Calculated properties

[DFT-r2SCAN] SmPtAs (space group #194): electron-phonon resistivity at 300 K = 53 uOhm cm